Calculated properties

SevenNet-0 (machine-learned potential) gives HgNi2Pt8Zn (#139) a cell volume (24 atoms) of 367.9 Å³.
GGA-PBE gives Si2TaTi (#47) a cell volume of 60.85 Å³ and a number of atoms in the cell of 4.
MACE-MPA-0 (machine-learned potential) predicts that BaCaO6Ti2 (#123) has a cell volume of 124.2 Å³ and a number of atoms in the cell of 10.
GGA-PBEsol gives FHfN (#216) a cell volume of 134.7 Å³ and a number of atoms in the cell of 12.
GGA-PBEsol gives HfZr2C2 (P3m1) a cell volume of 152.1 Å³ and a number of formula units Z of 2.
MEAM (force field) gives CoFe5 (#10) a cell volume (Z = 1) of 69.80 Å³.
PET-MAD-S 1.6 (machine-learned potential) gives MgSc2Hf (Cmmm) a cell volume of 189.4 Å³, a number of atoms in the cell of 8 and a volume per atom of 23.68 Å³.
EAM (force field) gives Ni2Ta3 (#139) a cell volume (Z = 2) of 150.7 Å³.
PET-OMAD-S (machine-learned potential) predicts that CNTi2 (#123) has a cell volume of 38.20 Å³ and a number of atoms in the cell of 4.
GGA-PBE predicts that BiGaIn2O6 (#146) has a cell volume (hexagonal axes) of 399.3 Å³ and a number of atoms in the cell of 30.
GGA-PBEsol gives Mo2Ti (#65) a cell volume of 183.2 Å³ and a number of atoms in the cell of 12.
BLYP gives GeS (#198) a cell volume (8 atoms) of 211.1 Å³ and a volume per atom of 26.38 Å³.
TM predicts that Mg2La2Ag3AuGa2 (C2) (remark: doubtful: the cell isn't fully relaxed) has a cell volume of 433.3 Å³ and a number of formula units Z of 2.
r²SCAN predicts that InNiSb (#216) has a cell volume (12 atoms) of 241.0 Å³.
r²SCAN gives AuMg3Rh2Y3 (#189) a cell volume of 191.0 Å³ and a number of atoms in the cell of 9.
HSE gives Au3Ni (#12) a cell volume (8 atoms) of 127.5 Å³.
r²SCAN predicts that MoV4W (#216) has a cell volume (24 atoms) of 338.4 Å³ and a volume per atom of 14.10 Å³.
r²SCAN gives B3InN4 (#160) a cell volume (hexagonal axes) of 191.9 Å³ and a number of atoms in the cell of 24.
r²SCAN gives Al4Tm3 (#63) a cell volume of 628.6 Å³ and a number of formula units Z of 4.
r²SCAN gives Ge2HfSe8Zr (#82) a cell volume of 550.2 Å³ and a number of formula units Z of 2.
HSE gives Ca2HfTaSb4 (P2/m) a cell volume of 214.7 Å³ and a number of atoms in the cell of 8.
r²SCAN+SOC gives Al3As3InSb (#156) a cell volume of 206.3 Å³ and a number of atoms in the cell of 8.
GGA-PBEsol gives HfTi2Zn3 (#123) a cell volume (Z = 1) of 94.09 Å³ and a volume per atom of 15.68 Å³.
PET-MAD-S 1.6 (machine-learned potential) gives CHfNZr (#31) a cell volume of 103.5 Å³ and a number of atoms in the cell of 8.